Calculated properties

Compound; Symmetry; Method; Result
Zr₄MoAl₃; I4/mmm, #139; OFR2; "unit cell volume (Z = 2) 300.7 Å³; volume per atom 18.79 Å³"
Sn; P6₃/mmc, #194; GFN1-xTB (tight binding); "unit cell volume 275.8 Å³; number of atoms in the cell 8"
CaGe4O9; P321; r²SCAN; "unit cell volume 514.5 Å³; number of formula units Z 3"
C12H16AuNS; P-1; r2SCAN+rVV10; unit cell volume (Z = 2) 595.8 Å³
AcUC₂H; Imma, #74; GGA-PBE; "unit cell volume 327.8 Å³; number of atoms in the cell 20"
Cs₂AuInBr₆; Pmn2₁, #31; GGA-PBE; "unit cell volume 771.4 Å³; number of atoms in the cell 20"
MnGa; P213; AM05; "unit cell volume 103.8 Å³; number of atoms in the cell 8; volume per atom 12.97 Å³"
VCo₂PdSi₂; P2₁/m, #11; SevenNet-l3i5 (machine-learned potential); "unit cell volume (12 atoms) 149.0 Å³; volume per atom 12.42 Å³"
Ta₂Cu₃; I4/mmm, #139; r²SCAN; "unit cell volume (Z = 2) 141.7 Å³; volume per atom 14.17 Å³"
Zn₄SeS₃; Cm, #8; GGA-PBEsol; "unit cell volume (16 atoms) 320.3 Å³; volume per atom 20.02 Å³"
Y₇MnCl₁₂; R-3, #148; r2SCAN+rVV10; unit cell volume (hexagonal axes, Z = 3) 1648 Å³
AlOCl; Pmmn; PET-OMAD-S+D3(BJ) (machine-learned potential); unit cell volume (6 atoms) 86.10 Å³
MgMoTeO₆; P2₁2₁2, #18; r2SCAN+rVV10; unit cell volume (18 atoms) 232.6 Å³
NbMo₂Se₂Te₄; P3m1, #156; rVV10; "unit cell volume 232.9 Å³; number of atoms in the cell 9"
RhTeCl; P-3m1, #164; r2SCAN+rVV10; "unit cell volume 139.9 Å³; number of atoms in the cell 6"
Sc₃Au₂Al; P4/mmm, #123; r²SCAN; unit cell volume (6 atoms) 116.4 Å³
TiGeO₄; Cmmm, #65; r²SCAN; "unit cell volume 118.6 Å³; number of formula units Z 2; volume per atom 9.883 Å³"
In₃Al₂As₅; R3m, #160; r²SCAN; "unit cell volume (hexagonal axes) 784.9 Å³; number of formula units Z 3"
Sc₂Ni₂PbBi; P-4m2, #115; r²SCAN; "unit cell volume 120.1 Å³; number of formula units Z 1"
NaLiAg₂Se₂; P4mm, #99; PET-OMat-S (machine-learned potential); "unit cell volume 125.3 Å³; number of formula units Z 1; volume per atom 20.89 Å³"
NbMoIr₃Co₃; Pm, #6; GGA-PBE; "unit cell volume (8 atoms) 107.7 Å³; volume per atom 13.46 Å³"
Hf₂WO₇; P2₁, #4; r2SCAN+rVV10; "unit cell volume 471.2 Å³; number of atoms in the cell 40; volume per atom 11.78 Å³"
TaAs; Immm; AM05; unit cell volume (8 atoms) 138.0 Å³
Y₃RhAl₃Ge₂; P-62m, #189; GAM; "unit cell volume 174.7 Å³; number of atoms in the cell 9; volume per atom 19.42 Å³"